First-principles data

Task: estimate the r2SCAN result for Co4PtTi5 (space group P4/mmm).
Answer: states at Fermi level with spin-orbit coupling 0.80 per eV per atom and cohesive energy with spin-orbit coupling 5.19 eV/atom

Q: What does r2SCAN+rVV10 give for Bi5Sb7 (space group Cm)?
A: The states at Fermi level with spin-orbit coupling is 0.03 per eV per atom.

Q: What does r2SCAN give for CoPt6V (space group P4/mmm)?
A: The states at Fermi level with spin-orbit coupling is 0.83 per eV per atom and the cohesive energy with spin-orbit coupling is 5.35 eV/atom.

Q: What does r2SCAN give for LaIr3P (space group I4mm)?
A: The states at Fermi level with spin-orbit coupling is 0.58 per eV per atom and the cohesive energy with spin-orbit coupling is 6.11 eV/atom.

Task: estimate the r2SCAN result for Pt4Si3Zn (space group Pm).
Answer: states at Fermi level with spin-orbit coupling 0.21 per eV per atom and cohesive energy with spin-orbit coupling 5.18 eV/atom

Task: estimate the r2SCAN result for NaSnS2 (space group R-3m).
Answer: states at Fermi level with spin-orbit coupling 0.58 per eV per atom

Task: estimate the r2SCAN result for FeTaTi3 (space group C2/m).
Answer: states at Fermi level with spin-orbit coupling 1.09 per eV per atom and cohesive energy with spin-orbit coupling 5.24 eV/atom

Task: estimate the r2SCAN result for In2Pd9Sb (space group P4/mmm).
Answer: states at Fermi level with spin-orbit coupling 0.53 per eV per atom

Q: What does r2SCAN+rVV10 give for BiSnSr (space group Cmcm)?
A: The states at Fermi level with spin-orbit coupling is 0.36 per eV per atom.

Q: What does r2SCAN give for GaIr2Mg (space group P4/mmm)?
A: The states at Fermi level with spin-orbit coupling is 0.26 per eV per atom.

Q: What does r2SCAN give for AlPt2 (space group Pnma)?
A: The states at Fermi level with spin-orbit coupling is 0.38 per eV per atom and the cohesive energy with spin-orbit coupling is 5.49 eV/atom.

Task: estimate the r2SCAN result for Ni4W (space group I4/m).
Answer: states at Fermi level with spin-orbit coupling 0.88 per eV per atom and cohesive energy with spin-orbit coupling 5.23 eV/atom

Task: estimate the r2SCAN result for BiNi2Sn (space group Pmmn).
Answer: states at Fermi level with spin-orbit coupling 0.57 per eV per atom

Task: estimate the r2SCAN result for CuHfInNi (space group P-3m1).
Answer: states at Fermi level with spin-orbit coupling 0.51 per eV per atom

Q: What does r2SCAN+rVV10 give for AuBaI6 (space group P-1)?
A: The states at Fermi level with spin-orbit coupling is 0.15 per eV per atom.

Task: estimate the r2SCAN result for Cu2SbY2 (space group P4/mbm).
Answer: states at Fermi level with spin-orbit coupling 0.54 per eV per atom

Q: What does r2SCAN give for Ge2RhU (space group Immm)?
A: The states at Fermi level with spin-orbit coupling is 0.70 per eV per atom.

Task: estimate the r2SCAN result for BiHf12In3 (space group P4/mmm).
Answer: states at Fermi level with spin-orbit coupling 0.65 per eV per atom

Q: What does r2SCAN give for Ge4NiPt2 (space group R-3m)?
A: The states at Fermi level with spin-orbit coupling is 0.35 per eV per atom.

Q: What does r2SCAN give for PdPt4Sc5 (space group P4/mmm)?
A: The states at Fermi level with spin-orbit coupling is 0.54 per eV per atom.

Q: What does r2SCAN give for Ba3In4Sn7 (space group C2/m)?
A: The states at Fermi level with spin-orbit coupling is 0.37 per eV per atom.

Q: What does r2SCAN give for Ge2Re (space group C2/m)?
A: The states at Fermi level with spin-orbit coupling is 0.31 per eV per atom.

Q: What does r2SCAN+rVV10 give for BiSb3Sc4 (space group I4/mmm)?
A: The states at Fermi level with spin-orbit coupling is 0.16 per eV per atom.

Task: estimate the r2SCAN result for AgGa2Hf (space group P4/mmm).
Answer: states at Fermi level with spin-orbit coupling 0.30 per eV per atom